DFT results

- monoclinic Ni3 Pt2 Sc4 [No. 12]: r2SCAN average net Bader charge per Sc atom 1.58 e, average net Bader charge per Ni atom -0.82 e, average net Bader charge per Pt atom -1.92 e
- triclinic C12H10Br2HgN2 [No. 2]: r²SCAN+rVV10 average net Bader charge per N atom -1.31 e, average net Bader charge per H atom 0.09 e, average net Bader charge per Hg atom 0.81 e, average net Bader charge per C atom 0.16 e, average net Bader charge per Br atom -0.51 e
- tetragonal Cu1 Mo1 Pd6 [No. 123]: r2SCAN average net Bader charge per Mo atom 1.11 e, average net Bader charge per Pd atom -0.22 e, average net Bader charge per Cu atom 0.24 e
- rhombohedral Co1 La6 Pt1 Rh2 [No. 146]: r2SCAN average net Bader charge per La atom 1.11 e, average net Bader charge per Co atom -1.51 e, average net Bader charge per Rh atom -1.70 e, average net Bader charge per Pt atom -1.75 e
- rhombohedral ordered Cs0.5Na0.5AlCl4 [No. 148]: r²SCAN+rVV10 average net Bader charge per Cs atom 0.89 e, average net Bader charge per Na atom 0.89 e, average net Bader charge per Al atom 2.46 e, average net Bader charge per Cl atom -0.84 e
- hexagonal In3 Sc3 Zn2 [No. 189]: r2SCAN average net Bader charge per Sc atom 1.43 e, average net Bader charge per Zn atom -1.08 e, average net Bader charge per In atom -0.71 e
- triclinic C8H11ClN4S [No. 2]: r²SCAN+rVV10 average net Bader charge per C atom 0.57 e, average net Bader charge per H atom 0.07 e, average net Bader charge per N atom -1.30 e, average net Bader charge per S atom 0.13 e, average net Bader charge per Cl atom -0.27 e
- tetragonal ordered Ba0.5Ca0.5ScF5 [No. 139]: r2SCAN average net Bader charge per Ba atom 1.76 e, average net Bader charge per Ca atom 1.69 e, average net Bader charge per Sc atom 2.27 e, average net Bader charge per F atom -0.80 e
- monoclinic Bi2 Li1 O6 Pa1 [No. 14]: r2SCAN average net Bader charge per Li atom 0.91 e, average net Bader charge per Bi atom 1.89 e, average net Bader charge per Pa atom 2.96 e, average net Bader charge per O atom -1.27 e
- tetragonal Al4 Pd5 Sc1 [No. 123]: r2SCAN average net Bader charge per Sc atom 1.54 e, average net Bader charge per Pd atom -1.76 e, average net Bader charge per Al atom 1.81 e
- triclinic Mn1 Np1 O5 Pb1 [No. 2]: r²SCAN+U average net Bader charge per Pb atom 1.42 e, average net Bader charge per Mn atom 1.55 e, average net Bader charge per Np atom 2.83 e, average net Bader charge per O atom -1.16 e
- double perovskite Sr2CuWO6: r2SCAN average net Bader charge per Sr atom 1.65 e, average net Bader charge per Cu atom 1.26 e, average net Bader charge per W atom 3.09 e, average net Bader charge per O atom -1.27 e
- tetragonal As2 Ir1 La2 O2 Pd1 [No. 115]: r2SCAN average net Bader charge per La atom 2.01 e, average net Bader charge per Ir atom -0.54 e, average net Bader charge per Pd atom -0.22 e, average net Bader charge per As atom -0.27 e, average net Bader charge per O atom -1.36 e
- Mg4AuSn [Pnma]: r2SCAN average net Bader charge per Mg atom 1.49 e, average net Bader charge per Au atom -3.51 e, average net Bader charge per Sn atom -2.45 e
- cubic Ni1 Sc1 Zn2 [No. 216]: r2SCAN average net Bader charge per Sc atom 1.48 e, average net Bader charge per Ni atom -0.86 e, average net Bader charge per Zn atom -0.31 e
- Bi3MoO7 [C2]: r²SCAN+U average net Bader charge per Bi atom 1.97 e, average net Bader charge per Mo atom 2.64 e, average net Bader charge per O atom -1.22 e